Computed values

We ran r2SCAN on Fe3CoGe4 [R3, No. 146] and found that its theoretical density is 8.47 g/cm^3, its energy above the convex hull of competing phases is 161 meV/atom, its cohesion energy is 4.20 eV per atom and its DOS at EF is 0.38 per eV per atom. We ran r2SCAN on the CuNiS2(0 0 1) surface [Cmc2_1, No. 36] (a half-occupied layer of S termination above Ni and, on the other side, a half-occupied layer of S termination above S and Cu) and found that its mean specific surface energy is 0.69 J m-2 and its half the trace of the mean surface stress tensor (tensile positive) is 0.6 N/m. We ran PBEsol on Cs2GeCl5Br [I4mm, No. 107] and found that its effective mass of electrons is 0.55 m_0. We ran r2SCAN on Ba4AgIn [P4/mmm, No. 123] and found that its optical reflectivity R at 450 nm is 35 %, its optical reflectivity R at 550 nm is 46 %, its optical reflectivity R at 633 nm is 52 % and its optical reflectivity R at 650 nm is 52 %. When SrPb2CrF8 [P-1, No. 2] is calculated with r²SCAN + SOC, the MAE/V is 0.34 MJ/m³, the MAE is 0.42 meV per magnetic atom, the magnetic anisotropy field HK is 3.6 T, the magnetic hardness parameter is 2.74, the BH_max limit is 11 kJ/m³ and the spin magnetization μ₀M is 0.24 T. When Ta4N3 [I4/mmm, No. 139] (+1.6% strain applied along the [001] axis) is calculated with r2SCAN, the lowest zone-center optical phonon frequency (negative if imaginary) is 37.81 cm-1. When MgHf3Pd4 [P4/mmm, No. 123] is calculated with r2SCAN, the unscreened intraband plasma energy is 5.33 eV, the minimum unscreened plasma energy over polarizations is 5.22 eV, the lowest plasmon excitation energy is 12.14 eV, the Q_LSP (−ε′/ε″) at 633 nm is 0.56, the solar absorptance of an opaque sample is 38 % and the luminous transmittance T_lum for a 10 nm thin film is 50 %. When CuPO3F·2H2O [P21/c] is calculated with r²SCAN+rVV10, the magnetic moment is 0.0 μ_B/atom. We ran r2SCAN on Y3Au7Ga4 [C2/m] and found that its magnetic moment is 0.0 μ_B/atom. When LaNiCu4 [P-6m2, No. 187] is calculated with r2SCAN, the bulk modulus is 118 GPa. When the Sr3WO6(1 1 1) surface [C2/m, No. 12] (O termination above O and O) is calculated with r2SCAN, the outward displacement of the outermost O atoms relative to the slab centre is -0.44 Å. We ran r²SCAN+U on SrVMoO6 [P1] and found that its saturation magnetization is 0.095 T.